1. Ti3Zn in Pm-3n: DFT (r2SCAN) cell volume (Z = 2) 127.8 Å³
2. YScZnIn in F-43m: DFT (r2SCAN) unit cell volume (16 atoms) 361.9 Å³, volume per atom 22.62 Å³